First-principles data

## Y7FeCl12 (space group R-3)
r²SCAN+rVV10 results
dE_g/dP: 31.0 meV/GPa
theoretical band gap volume deformation potential: -0.57 eV
bulk modulus: 18.5 GPa

## YAgMgF$_6$ (space group No. 102)
r2SCAN meta-GGA results
dE_g/dP: -11.4 meV/GPa
theoretical band gap volume deformation potential: 0.88 eV
theoretical volume deformation potential of the minimum direct band gap: 0.76 eV
bulk modulus: 77.9 GPa